[r2SCAN] Mo3 V3 W2 (Immm): ωp = 6.19 eV, rms Fermi velocity ⟨v_F²⟩^(1/2) = 6.81 ×10⁵ m/s, bulk resistivity × electron mean free path = 9.34 ×10⁻¹⁶ Ω m², minimum unscreened plasma frequency = 5.17 eV, maximum plasma frequency = 6.80 eV, resistivity–mean free path product along the best axis = 8.12 ×10⁻¹⁶ Ω m²
[r2SCAN] Y2Ti2O7 (yttrium dititanate) (C2/m), (010) facet, Y-terminated, with 2 O beneath: E_surf = 1.4 J/m²
[r2SCAN] Nb2O5 (niobium pentoxide) (C2): largest electronic linear electro-optic coefficient r^el = 1.26 pm/V
[r2SCAN] Na4TiO4 (sodium orthotitanate) (P-1): one-dimensional r.m.s. amplitude of vibration of sodium atoms at 298 K = 0.112 Å, one-dimensional r.m.s. amplitude of vibration of titanium atoms at 298 K = 0.079 Å, one-dimensional r.m.s. amplitude of vibration of oxygen atoms at 298 K = 0.104 Å